Within r²SCAN, Zr2Ta2CoIrSi4 in #21 is found to have a cell volume V of 324.1 Å³ and a number of formula units Z of 2.

Y2Sc2GaN5 in R3m was studied in GGA-PBEsol, where its cell volume (hexagonal axes, 30 atoms) equals 361.5 Å³.

Zr2Co6C in #225 was studied in r²SCAN, where its cell volume V (36 atoms) equals 418.3 Å³ and its volume per atom equals 11.62 Å³.

MgCd2ZnSe4 in P3m1 was studied in MACE-MPA-0+D3(BJ) (machine-learned potential), where its unit-cell volume equals 213.2 Å³, its number of atoms in the cell equals 8 and its volume per atom equals 26.65 Å³.

Within GGA-PBEsol, Sc3Sb2S in #71 is found to have a cell volume (Z = 2) of 263.3 Å³.

Within SevenNet-0 (machine-learned potential), FeIr2Co4 in #38 is found to have a volume of the conventional unit cell (Z = 4) of 338.1 Å³ and a volume per atom of 12.08 Å³.

Within rev-vdW-DF2, SiSSe in Ima2 is found to have a unit-cell volume (12 atoms) of 315.2 Å³ and a volume per atom of 26.27 Å³.

Within r²SCAN, NbPt2Ni in #119 is found to have a unit cell volume (Z = 2) of 116.6 Å³.